Calculated properties

DFT-r2SCAN predicts that Ra3Nb2VO9 (P-3m1) has a Curie Weiss temperature of -283 K.

DFT-r2SCAN gives WCo7 (P-6m2, No. 187) (remark: without LO-TO splitting) a highest zone-center phonon frequency of 287 cm⁻¹.

MACE-MPA-0+D3(BJ) (machine-learned potential) predicts that an isolated sheet of TeAsI (P2_1/m, No. 11) (4-layer stack) has a cleavage energy of 0.4 J/m².

DFT-r2SCAN predicts that the (111) face of Fe11Co2Rh3 (Pm-3m, No. 221) has a surface energy of 2.7 J/m².

DFT-r2SCAN gives Au2ZnGa2 (P-3m1) an absorption of a small sphere in water (400 to 700 nm) of 8.9 μm²/μm³ and an absorption of a small sphere in water (700 to 1350 nm) of 4.6 μm²/μm³.

DFT-r2SCAN gives YNbB3 (P21/m) an interband ε2 (3 eV) of 12 and an interband ε2 (5 eV) of 8.2.

DFT-r2SCAN gives V2WO6 (P42/mnm) a formation energy of -2.5 eV per atom.

DFT-r2SCAN gives YCu3Ga2 (Cmmm, No. 65) an interband ε2 (0.5 eV) of 63, an interband ε2 (0.75 eV) of 27, an interband ε2 (1 eV) of 13, an interband ε2 (1.25 eV) of 13, an interband ε2 (1.5 eV) of 12 and an interband ε2 (2 eV) of 16.

strained cells' levels (r²SCAN, without spin-orbit coupling) predicts that BaCuCl3 (P2_1/c, No. 14) has an electrons' deformation potential of 0.8 eV.

DFT-r2SCAN predicts that Ti6N5 (C2/m) has a reflectance (450 nm) of 62 %, a reflectance (550 nm) of 68 %, a reflectance (633 nm) of 71 % and a reflectance (650 nm) of 71 %.

DFT-PBEsol predicts that TiNb2RuN4 (P-3m1, No. 164) has a volume of 10 Å³ per atom.

DFT-r2SCAN predicts that CaPdAl6 (P4/mmm, No. 123) (remark: without LO-TO splitting) has a highest zone-center phonon frequency of 402 cm⁻¹.

HSE06 + SOC gives SrYAgS3 (C2/m, No. 12) a undoped conductivity over relaxation time (best conducting, 900 K) of 0.00014 ×10¹⁸ per Ω m s, a undoped conductivity over relaxation time (second, 900 K) of 9.8e-05 ×10¹⁸ per Ω m s and a undoped conductivity over relaxation time (third, 900 K) of 2.1e-05 ×10¹⁸ per Ω m s.

DFT-r2SCAN predicts that Sc5TaC4 (C2/m, No. 12) has a bulk modulus of 132 GPa.

DFT-r2SCAN gives the (311) surface of Hf3TaNi2 (Fd-3m) (no spin) a surface energy of 2.3 J/m².

r²SCAN+rVV10 predicts that Rb3YCl6 (C2/c, No. 15) has a volume of 31 Å³ per atom.